Task: estimate the r2SCAN+rVV10 result for Tl2SrNpS4 (space group P2/m).
Answer: hole effective mass at 6° from the normal to the ab plane 0.37 m0, hole mass along the b-axis 0.64 m0 and hole effective mass m_h* at 6° from [100] 1.1 m0

Task: estimate the r2SCAN with HSE06 band edges result for Ir3Au on amorphous HfO2 (remark: a learned potential made the glass; doubtful).
Answer: p-type barrier height 3.183 eV

Task: estimate the r2SCAN+U result for ilmenite-type ZnMnO3 (at 300 K).
Answer: cubic anharmonicity of the forces at classical thermal amplitudes as a percentage of the harmonic term 14, four-phonon share of heat-carrying phonon scattering in per cent 12 and coherences' conductivity κ_C as a percentage of total lattice thermal conductivity 3

Task: estimate the r2SCAN result for Ga5O7(OH) (space group P63mc) (at 300 K).
Answer: ω at 50% κ_ph accumulation 72 cm-1 and ω at 90% κ_ph accumulation 188 cm-1